Q: What does r2SCAN meta-GGA give for Fe₃Rh₂ (space group R3̄m, rhombohedral)?
A: The unit cell volume (hexagonal axes, 15 atoms) is 196.3 Å³.

Task: estimate the r²SCAN+rVV10 result for LiBi₃O₄I₂ (space group Amm2, orthorhombic).
Answer: unit cell volume (Z = 2) 411.8 Å³

Task: estimate the r2SCAN meta-GGA result for Ti₂CoPd₉ (space group P4/mmm, tetragonal).
Answer: unit cell volume 175.6 Å³ and number of formula units Z 1

Q: What does HSE06 hybrid DFT give for Zn₃As₂ (space group P4̄m2, tetragonal)?
A: The unit cell volume (20 atoms) is 410.8 Å³.

Task: estimate the r2SCAN meta-GGA result for TaCoIr (space group P63/mmc).
Answer: unit cell volume 82.69 Å³ and number of formula units Z 2

Task: estimate the r2SCAN meta-GGA result for RbLaRu₂O₇ (space group P4/mmm, tetragonal).
Answer: unit cell volume 157.8 Å³ and number of atoms in the cell 11

Task: estimate the r2SCAN meta-GGA result for In₂Ga₂S₅Se (space group C2, monoclinic).
Answer: unit cell volume 415.8 Å³ and number of atoms in the cell 20

Task: estimate the r2SCAN meta-GGA result for Cd₄S₃Te (space group R3m, rhombohedral).
Answer: unit cell volume (hexagonal axes) 663.3 Å³ and number of formula units Z 3

Task: estimate the LC-ωPBE result for LiAg₂Al₃Te₆ (space group P31m, trigonal).
Answer: unit cell volume 305.8 Å³ and number of atoms in the cell 12

Task: estimate the DFT (PBEsol) result for SrMg₂Pb₂ (space group I4/mmm, tetragonal).
Answer: unit cell volume (10 atoms) 299.7 Å³

Task: estimate the HSEsol+SOC result for Sc6S5 (space group C2/m).
Answer: unit cell volume 395.0 Å³, number of atoms in the cell 22 and volume per atom 17.95 Å³

Q: What does PBE+U give for Cs₂CuAsF₆ (space group P4/mmm, tetragonal)?
A: The unit cell volume is 187.0 Å³ and the number of atoms in the cell is 10.

Q: What does MACE-MPA-0 (machine-learned potential) give for MgAu₅As (space group P4/mmm, tetragonal)?
A: The unit cell volume is 134.6 Å³ and the number of atoms in the cell is 7.

Task: estimate the PET-MAD-S 1.6 (machine-learned potential) result for Si₄GeC₂Sn (space group Pm, monoclinic).
Answer: unit cell volume 129.5 Å³ and number of formula units Z 1

Task: estimate the HSE06 hybrid DFT result for HgCuSe2 (space group P3m1).
Answer: unit cell volume 196.3 Å³ and number of atoms in the cell 8

Task: estimate the PET-OMAD-S (machine-learned potential) result for RbKHgSb (space group P63mc).
Answer: unit cell volume 291.4 Å³ and number of formula units Z 2

Task: estimate the HSE06+D3(BJ) result for SnO (space group Pmn2₁, orthorhombic).
Answer: unit cell volume 72.23 Å³ and number of atoms in the cell 4

Q: What does DFT (PBE) give for CrAsTe (space group Pmn2₁, orthorhombic)?
A: The unit cell volume (Z = 2) is 133.0 Å³ and the volume per atom is 22.17 Å³.

Q: What does DFT-LDA give for CaMgSn₂O₆ (space group R3, rhombohedral)?
A: The unit cell volume (hexagonal axes) is 358.3 Å³, the number of atoms in the cell is 30 and the volume per atom is 11.94 Å³.

Task: estimate the r2SCAN meta-GGA result for Na₂BeF₄ (space group P2₁/c, monoclinic).
Answer: unit cell volume 338.2 Å³ and number of formula units Z 4

Q: What does DFT (PBEsol) give for Rh2Co8Pt (space group C2/m)?
A: The unit cell volume is 254.6 Å³ and the number of formula units Z is 2.

Q: What does r²SCAN+rVV10 give for Ta2CSeS (space group P321)?
A: The unit cell volume is 1189 Å³, the number of atoms in the cell is 70 and the volume per atom is 16.99 Å³.

Task: estimate the SCAN result for Mg₂NiCu (space group Fm3̄m, cubic).
Answer: unit cell volume (Z = 4) 227.3 Å³

Task: estimate the DFT (PBEsol) result for Ba2HfS2Te2 (space group I4/mmm).
Answer: unit cell volume 420.8 Å³ and number of atoms in the cell 14